First-principles data

1. NiGaSn2O6 [R3, #146]: r2SCAN meta-GGA cell volume V (hexagonal axes) 342.9 Å³, number of atoms in the cell 30, volume per atom 11.43 Å³
2. CrFeB8 [P2/m, #10]: DFT (PBEsol) cell volume V 71.48 Å³, number of atoms in the cell 10
3. Rb2CrBr4 [P4/mmm, #123]: r2SCAN+rVV10 cell volume V (Z = 1) 256.9 Å³
4. In3GaSe4 [I-42m]: TPSS cell volume V 426.3 Å³, number of formula units Z 2, volume per atom 26.64 Å³
5. CaSc2In3 [P4/mmm, #123]: DFT (PBEsol) cell volume V 140.2 Å³, number of atoms in the cell 6, volume per atom 23.37 Å³
6. TaWRu3 [Cmcm]: DFT-LDA cell volume V 296.4 Å³, number of atoms in the cell 20
7. K2ThSnSe3S [Pm, #6]: r2SCAN meta-GGA cell volume V 244.4 Å³, number of atoms in the cell 8
8. LuN [Fm-3m]: r2SCAN+rVV10 cell volume V 105.3 Å³, number of formula units Z 4, volume per atom 13.16 Å³
9. Ag2ZnGeS2Te2 [Fmm2, #42]: DFT (PBEsol) cell volume V (Z = 4) 800.7 Å³
10. ZrTaNb2N4 [P3m1, #156]: DFT (PBEsol) cell volume V 85.78 Å³, number of formula units Z 1
11. PbSi2O5 [Pnma, #62]: r2SCAN meta-GGA cell volume V (Z = 4) 467.5 Å³, volume per atom 14.61 Å³
12. rocksalt TiC: DFT (PBE) cell volume V 81.32 Å³, number of atoms in the cell 8
13. CrNb3C2N2 [P-6m2, #187]: DFT (PBE) (remark: not the ground state) cell volume V 84.12 Å³, number of atoms in the cell 8, volume per atom 10.51 Å³
14. monoclinic Sr2ZnWO6: CHGNet 0.3.0 (machine-learned potential) cell volume V 262.2 Å³, number of atoms in the cell 20
15. Cu24SbP7Se16S16 [Cm, #8]: r2SCANh cell volume V 2431 Å³, number of atoms in the cell 128, volume per atom 18.99 Å³
16. MgFeCrO4 [Imma, #74]: r2SCAN+U cell volume V 296.8 Å³, number of atoms in the cell 28
17. K2S [Pnma]: r2SCAN meta-GGA cell volume V 367.0 Å³, number of atoms in the cell 12, volume per atom 30.58 Å³
18. CuIr2Sn2 [C2/m, #12]: optPBE-vdW cell volume V (Z = 2) 185.4 Å³
19. Si5Ge3 [P-43m, #215]: SCAN cell volume V 167.7 Å³, number of formula units Z 1, volume per atom 20.97 Å³
20. Al3BP3As [Pmm2]: GFN1-xTB (tight binding) cell volume V 151.1 Å³, number of atoms in the cell 8
21. MnPd2Al4 [R-3m, #166]: r2SCAN+rVV10 (remark: doubtful) cell volume V (hexagonal axes, 21 atoms) 320.1 Å³
22. Ca2PdRhF8 [C2/m, #12]: HSE06 hybrid DFT cell volume V (24 atoms) 355.2 Å³, volume per atom 14.80 Å³
23. SnMoS4 [Cm]: r2SCAN+D3(BJ) cell volume V 241.5 Å³, number of formula units Z 2, volume per atom 20.13 Å³
24. Ti4C2O [C2/m, #12]: r2SCAN meta-GGA cell volume V (14 atoms) 158.5 Å³
25. LuGaN2 [P4/mmm, #123]: PET-MAD-S 1.6 (machine-learned potential) cell volume V 46.24 Å³, number of formula units Z 1
26. CsPrMgTe3 [Cmcm, #63]: r2SCAN+rVV10 cell volume V (24 atoms) 939.6 Å³, volume per atom 39.15 Å³
27. In2GeSe [I-42d]: HSE06+D3 cell volume V (Z = 4) 455.0 Å³
28. Cd2HgSeTe2 [P3m1, #156]: revPBE+D3(BJ) cell volume V (Z = 1) 191.6 Å³
29. In2GaAlSb4 [Pm, #6]: PET-OMat-S (machine-learned potential) cell volume V 266.3 Å³, number of formula units Z 1
30. Ti2CSi MAX phase: HSE06 hybrid DFT cell volume V (8 atoms) 101.3 Å³
31. VRu [P4/nmm, #129]: r2SCAN meta-GGA cell volume V (4 atoms) 53.72 Å³
32. LaTa2NbN6 [Cm, #8]: r2SCAN meta-GGA cell volume V 529.2 Å³, number of atoms in the cell 40